Calculated properties

We ran r²SCAN+U on CsRbNpO4 in I4mm and found that its quadrupole coupling size (Rb) is 3.10 MHz and its highest NQR line (Rb) is 1.55 MHz.